First-principles data

crystal; symmetry; method; compression modulus [GPa]
SrAg5; P6/mmm; r2SCAN; 70